When CsYMo2O8 in P2/c is calculated with r2SCAN meta-GGA, the cell volume is 388.6 Å³, the number of formula units Z is 2 and the volume per atom is 16.19 Å³.
We ran HSE06 hybrid DFT on ordered Zn0.75Hg0.25Se0.5Te0.5 in Amm2 and found that its unit cell volume is 440.1 Å³ and its number of atoms in the cell is 16.
We ran r2SCAN meta-GGA on MnAs4 in P-1 and found that its volume of the conventional unit cell is 180.6 Å³ and its number of atoms in the cell is 10.
We ran DFT (PBE) on bismuth tantalate in I4_1/a and found that its unit cell volume is 331.0 Å³ and its number of formula units Z is 4.
When MgCu2SiS3Se in Cm is calculated with r2SCAN meta-GGA, the unit-cell volume (Z = 2) is 309.7 Å³.
We ran DFT (PBEsol) on Zn5Ag in P4/mmm and found that its conventional cell volume (6 atoms) is 86.88 Å³.
We ran r2SCAN+D3(BJ) on aluminum monoselenide in Cm and found that its cell volume is 198.8 Å³, its number of atoms in the cell is 8 and its volume per atom is 24.86 Å³.
When Ag4Cu3In3 in Amm2 is calculated with PET-OMat-S (machine-learned potential), the conventional cell volume is 360.4 Å³ and the number of formula units Z is 2.